Computed values

crystal, symmetry, theory, remark, result
Co₂WSi₂, I4/mmm, DFT-PBEsol, -, volume of the unit cell 120.8 Å³; number of atoms in the cell 10; volume per atom 12.08 Å³
Li2PbGeS4, I-42m, hybrid DFT (HSE06), -, volume of the unit cell 333.3 Å³; number of atoms in the cell 16
Hg₂MnPN₄, Fmm2, DFT (r2SCAN), -, volume of the unit cell 412.9 Å³; number of atoms in the cell 32
Co₂CuAl, I4/mmm, PET-OMat-S (machine-learned potential), -, volume of the unit cell 92.97 Å³; number of atoms in the cell 8; volume per atom 11.62 Å³
Cu₂GaAlO₄, P-3m1, r2SCAN+rVV10, -, volume of the unit cell 82.42 Å³; number of atoms in the cell 8; volume per atom 10.30 Å³
SrThF6, Fm-3m, hybrid DFT (HSE06), -, volume of the unit cell 807.6 Å³; number of formula units Z 4
TiTeSe, P3m1, r2SCAN+rVV10, -, volume of the unit cell 74.64 Å³; number of atoms in the cell 3
Te₂BiAsCl₂, Cm, r2SCAN+D3(BJ), -, volume of the unit cell (24 atoms) 726.3 Å³; volume per atom 30.26 Å³
Y5In, P4/mmm, DFT (r2SCAN), -, volume of the unit cell (Z = 1) 187.4 Å³
Cs₂TcBr₆, Fm-3m, DFT (r2SCAN), -, volume of the unit cell (Z = 4) 1230 Å³
PbMg4Se2Te3, I-4m2, PET-OMat-S (machine-learned potential), -, volume of the unit cell (20 atoms) 672.2 Å³
ZrNb₃, Cmmm, ADP (force field), doubtful: it relaxed to a cell whose proportions differ from the given one's by over 8%, volume of the unit cell (8 atoms) 151.5 Å³
Mg₃ZnS₄, Pm-3m, PBE+D3, -, volume of the unit cell 140.6 Å³; number of formula units Z 1
In₄BP₂Sb₃, R3m, DFT (LDA), -, volume of the unit cell (hexagonal axes) 804.4 Å³; number of formula units Z 3
URhGa₅, P4/mmm, DFT-PBEsol, -, volume of the unit cell 121.2 Å³; number of atoms in the cell 7; volume per atom 17.31 Å³
Cs₂CaCu₂S₄, C2/m, DFT-PBEsol, -, volume of the unit cell 441.4 Å³; number of atoms in the cell 18
CsLaSTe, R3m, DFT-PBEsol, -, volume of the unit cell (hexagonal axes) 433.7 Å³; number of atoms in the cell 12
SnSiO₄, C222₁, vdW-DF2, -, volume of the unit cell 384.5 Å³; number of formula units Z 4; volume per atom 16.02 Å³
Ba₂CrRuO₆, Fm-3m, DFT (r2SCAN), -, volume of the unit cell 502.0 Å³; number of formula units Z 4
Zr₂TaC₂N, P-3m1, DFT (LDA), -, volume of the unit cell (6 atoms) 69.39 Å³
Ti₃C, R-3c, vdW-DF2, -, "volume of the unit cell (hexagonal axes, 24 atoms) 360.4 Å³; volume per atom 15.02 Å³"
GeCO₂Cl, C2/m, DFT (r2SCAN), -, volume of the unit cell (Z = 4) 361.2 Å³; volume per atom 18.06 Å³
La5AgSe8, I-4, BEEF-vdW, -, volume of the unit cell 763.7 Å³; number of formula units Z 2
CdI₃Br, Fddd, DFT-PBE, -, volume of the unit cell (Z = 16) 11470 Å³; volume per atom 143.4 Å³